Calculated properties

According to r2SCAN, CaAl3 in Cmcm, No. 63 has a unit cell volume (Z = 4) of 334.4 Å³.